Simulation summary

crystal	space group	system	theory	result
NaSbN2	No. 122	nonmagnetic calculation	r2SCAN meta-GGA	ρ 4.67 g/cm³
MgAlSiN3	No. 9	-	HSE06 hybrid DFT	theoretical minimum direct band gap 5.80 eV
Li2TaSbO6	No. 2	-	r2SCAN meta-GGA	theoretical energy gap 3.93 eV
Pb5Sn(CO3)6	Cm	-	HSE06 hybrid DFT	bandgap calculated with spin–orbit coupling (SOC) 3.92 eV